1. Hf2InNa2N4F(10-17) surface in R-3m: r²SCAN surface energy 1.26 J/m2
2. BeSi6C6 in P-3m1, (01-19) surface: r²SCAN (remark: may be polar) surface energy 2.92 J/m2
3. Zr3O in P6322, (11-20) surface: r²SCAN surface energy 1.87 J/m2
4. Ga2ErSm2(1 0 0) surface in P4/mbm: r²SCAN surface energy 1.29 J/m2
5. Ni2MnMg3(1 1 1) surface in Fd-3m, outermost layer a half-occupied layer of Mn, subsurface 3 Mg: r²SCAN surface energy 1.18 J/m2
6. CuAgCa4N2(0 1 0) surface in Amm2, film thickness 8.8 Å: PET-OMAD-S (machine-learned potential) surface energy 0.97 J/m2
7. Au2NbTa2(0 0 1) surface in I4/mmm: r²SCAN surface energy 1.73 J/m2
8. Cd5P2I4(0 4 1) surface in C222: r2SCAN+rVV10 surface energy 0.39 J/m2
9. CoCu in R-3m, (10-11) surface, 6.4 Å film: HISS (remark: doubtful: it includes the strain energy of another functional's geometry) surface energy 1.51 J/m2
10. InPd2Er2(1 0 0) surface in P4/mbm, outermost layer a half-occupied layer of In, subsurface Pd: r²SCAN surface energy 1.36 J/m2
11. BaScAgS2Se in Cmcm, (110) surface, 11.5 Å film: HSE surface energy 0.38 J/m2
12. SiB6CP6 in R3m, (11-20) surface: r2SCAN+rVV10 surface energy 2.50 J/m2
13. ScHfGe4 in Amm2, (110) surface, 8.0 Å film: HSE (remark: doubtful: it includes the strain energy of another functional's geometry) surface energy 1.33 J/m2
14. Ca2SrP2(0001) surface in P-3m1, outermost layer Ca, subsurface P: r2SCAN+rVV10 surface energy 0.66 J/m2
15. GaCo2Sc4Ge(1 0 0) surface in P4/mmm: r²SCAN surface energy 1.49 J/m2
16. Be2N3H3B2F4(0001) surface in P3: r2SCAN+rVV10 surface energy 0.06 J/m2
17. InPd3Ba3(0 1 0) surface in Cmcm, outermost layer 2 Ba, subsurface Pd: r²SCAN surface energy 0.47 J/m2
18. GeSiO4(0 1 0) surface in Cmmm, film thickness 12.3 Å: r²SCAN surface energy 1.23 J/m2
19. In2Mg(10-10) surface in P-62m, film thickness 14.5 Å: SG4 (remark: doubtful: it includes the strain energy of another functional's geometry) surface energy 0.67 J/m2
20. WTi(1 1 1) surface in Cmmm: r²SCAN surface energy 2.54 J/m2
21. FeUAs2(1 0 0) surface in P4/nmm, film thickness 5.9 Å: MACE-MPA-0 (machine-learned potential) surface energy 1.18 J/m2
22. Sc2SbTe in P63/mmc, (0001) surface, ending in half a plane of Te over Sc: r2SCAN+rVV10 surface energy 1.14 J/m2
23. Re2MgBa3O9(01-12) surface in P-3m1: r²SCAN surface energy 1.04 J/m2
24. Ca2MgTeO6 in P21/c, (100) surface: r2SCAN+rVV10 surface energy 1.63 J/m2